Computed values

Crystal; Space group; System; Functional; Refractive index n at 589 nm (below the direct band gap); Birefringence at 589 nm (if below the direct band gap)
NaRhO2; Fd-3m, No. 227; gap: G0W0, wavelength: 589, thickness: 500; r2SCAN with independent particles and G0W0's gap, at 589 nm; 2.48; 0.000
Ba3TaVO8; P-3, No. 147; gap: HSE06, wavelength: 589, thickness: 500; r2SCAN with independent particles and HSE06's gap, at 589 nm; 2.05; 0.015
CsSbSe2; P21/c, No. 14; gap: HSE06, wavelength: 589, thickness: 500; r2SCAN+rVV10 with independent particles and HSE06's gap, at 589 nm; 3.06; 0.824
Ca3Ga4MoO12; Ia-3, No. 206; gap: HSE06, wavelength: 589, thickness: 500; r2SCAN with independent particles and HSE06's gap, at 589 nm; 2.15; 0.000
Au2IBr; Cmme, No. 67; gap: HSE06, wavelength: 589, thickness: 500; r2SCAN+rVV10 with independent particles and HSE06's gap, at 589 nm; 2.73; 0.066
CsScSe2; R-3m; gap: own, wavelength: 589, thickness: 500; r2SCAN+rVV10 with independent particles and r2SCAN+rVV10's gap, at 589 nm; 2.95; 0.307